| formula | symmetry | method | remark | result |
|---|---|---|---|---|
| Mg4In3Sn | P4/mmm | AM05 | - | unit cell volume 183.8 Å³; number of formula units Z 1 |
| Hf2 Pd1 Ru1 | Fm-3m, cubic | PBEsol | - | cell volume V 272.6 Å³; number of formula units Z 4 |
| Cs4GeSi2Te6 | P1 | r2SCAN | - | unit cell volume (Z = 1) 569.5 Å³ |
| Ru1 S2 | Pnnm, orthorhombic | HSE06 | - | unit cell volume 90.18 Å³; number of atoms in the cell 6 |
| As1 Au2 Ga1 Gd2 | P-6m2, hexagonal | SevenNet-0 (machine-learned potential) | - | conventional cell volume (6 atoms) 132.5 Å³; volume per atom 22.08 Å³ |
| Ga1 K2 O4 Y1 | P2/m, monoclinic | HSE06 | - | conventional cell volume (8 atoms) 112.8 Å³; volume per atom 14.11 Å³ |
| Al3 Mg2 Pd4 | C2/m, monoclinic | r2SCAN | - | unit cell volume (18 atoms) 279.2 Å³; volume per atom 15.51 Å³ |
| GaCl2I | P-1 | MACE-MPA-0+D3(BJ) (machine-learned potential) | - | volume of the conventional unit cell 262.1 Å³; number of atoms in the cell 8 |
| Au2 Cs4 P1 Sb1 | Amm2, orthorhombic | r2SCAN50 | - | unit cell volume 616.8 Å³; number of formula units Z 2 |
| Ge3 Ru2 | Pbcn, orthorhombic | HSE06 | - | volume of the unit cell (Z = 8) 597.6 Å³; volume per atom 14.94 Å³ |
| S | P3<sub>2</sub>21, trigonal | rev-vdW-DF2 | doubtful: it relaxed to a cell whose proportions differ from the given one's by over 8% | conventional cell volume 210.8 Å³; number of atoms in the cell 9; volume per atom 23.43 Å³ |
| Al9 Ni2 Ti1 | P-1, triclinic | HSE06 | - | cell volume 176.1 Å³; number of atoms in the cell 12 |
| Mo1 Re1 S4 | C2/m, monoclinic | r2SCAN+D3(BJ) | - | cell volume (Z = 4) 442.7 Å³ |
| AlBP2 | P-4m2 | PBEsol | - | conventional cell volume 62.82 Å³; number of atoms in the cell 4; volume per atom 15.70 Å³ |
| Al5 Ga1 P4 Sb2 | Cm, monoclinic | r2SCAN | - | unit cell volume 555.0 Å³; number of atoms in the cell 24 |
| CaNiF5 | C2/c | r2SCAN+U | - | unit cell volume 381.9 Å³; number of formula units Z 4 |
| Hf1 S2 | C2/m, monoclinic | PET-OMat-S+D3(BJ) (machine-learned potential) | - | unit cell volume 387.8 Å³; number of atoms in the cell 18 |
| Cl1 Mo1 Ru1 S4 | P4/nmm, tetragonal | r2SCAN+rVV10 | - | unit cell volume (Z = 2) 321.4 Å³; volume per atom 22.95 Å³ |
| Ge5 Si3 | P-43m, cubic | SCAN | - | cell volume V 173.1 Å³; number of formula units Z 1 |
| Li5CoSeO2 | P4/mmm | r2SCAN | - | conventional cell volume (Z = 1) 117.9 Å³ |
| L12 Pt<sub>3</sub>Zn | - | PBEsol | - | cell volume V (4 atoms) 58.16 Å³; volume per atom 14.54 Å³ |
| Ni1 S5 Ta2 | Cmcm, orthorhombic | rev-vdW-DF2 | - | unit cell volume 624.0 Å³; number of formula units Z 4; volume per atom 19.50 Å³ |
| IrNiGe2 | P21/m | PBEsol | - | unit cell volume 115.7 Å³; number of atoms in the cell 8 |
| Ti3S | R-3c | r2SCAN | - | cell volume V (hexagonal axes, 24 atoms) 408.9 Å³; volume per atom 17.04 Å³ |